Ni3P (space group I-4) | r²SCAN | density of states at the Fermi level: 0.54 per eV per atom